B4 O8 Po1 in C2/c, #15 by r2SCAN shifted to the HSE06 gap with spin–orbit coupling → onset of direct absorption at 1 per μm 4.60 eV, theoretical onset above band gap 0.16 eV, onset of direct absorption at 10 per μm 4.86 eV, direct absorption at 589 nm 0.00 per μm, efficiency of an ideal solar cell 0.5 μm thick by direct absorption 0.0 %
Li3 Pm2 S6 Sm1 in C2/m, #12 by r2SCAN shifted to the HSE06 gap (remark: 4f levels left out) → onset of direct absorption at 1 per μm 3.54 eV, theoretical onset above band gap 0.87 eV, onset of direct absorption at 10 per μm 3.62 eV, direct absorption at 589 nm 0.00 per μm, efficiency of an ideal solar cell 0.5 μm thick by direct absorption 0.8 %
potassium ammonozincate (K₂Zn(NH₂)₄) in P-1, #2 by r2SCAN shifted to the HSE06 gap → onset of direct absorption at 1 per μm 3.57 eV, theoretical onset above band gap 0.04 eV, onset of direct absorption at 10 per μm 6.08 eV, direct absorption at 589 nm 0.00 per μm, efficiency of an ideal solar cell 0.5 μm thick by direct absorption 0.9 %
Ba2CePaS6 in P21/c by r2SCAN+rVV10 shifted to the HSE06 gap → onset of direct absorption at 1 per μm 3.06 eV, theoretical onset above band gap 0.13 eV, onset of direct absorption at 10 per μm 5.09 eV, direct absorption at 589 nm 0.00 per μm, efficiency of an ideal solar cell 0.5 μm thick by direct absorption 3.0 %
Ac2 K1 O6 Ta1 in C2/m, #12 by r2SCAN shifted to the HSE06 gap → onset of direct absorption at 1 per μm 5.56 eV, theoretical onset above band gap 0.30 eV, onset of direct absorption at 10 per μm 6.20 eV, direct absorption at 589 nm 0.00 per μm, efficiency of an ideal solar cell 0.5 μm thick by direct absorption 0.0 %
Ac1 Br1 F2 in Cmcm, #63 by r2SCAN shifted to the HSE06 gap → onset of direct absorption at 1 per μm 6.33 eV, theoretical onset above band gap 0.23 eV, onset of direct absorption at 10 per μm 6.93 eV, direct absorption at 589 nm 0.00 per μm, efficiency of an ideal solar cell 0.5 μm thick by direct absorption 0.0 %
C4O2SCl4 in C2/c by r2SCAN+rVV10 shifted to the HSE06 gap → onset of direct absorption at 1 per μm 3.11 eV, theoretical onset above band gap 0.07 eV, onset of direct absorption at 10 per μm 3.31 eV, direct absorption at 589 nm 0.00 per μm, efficiency of an ideal solar cell 0.5 μm thick by direct absorption 3.1 %
Cl1 O2 U1 in Cmcm, #63 by r2SCAN+rVV10 shifted to the HSE06 gap → onset of direct absorption at 1 per μm 3.52 eV, theoretical onset above band gap 0.25 eV, onset of direct absorption at 10 per μm 4.09 eV, direct absorption at 589 nm 0.00 per μm, efficiency of an ideal solar cell 0.5 μm thick by direct absorption 1.4 %